{"compound": "CdZn4Te5", "space_group": "#119", "method": "Stillinger-Weber (force field)", "unit cell volume [Å³]": 588.9, "number of formula units Z": 2}
{"compound": "FeAl6", "space_group": "Cmcm", "method": "revTPSS", "conventional cell volume (28 atoms) [Å³]": 411.6}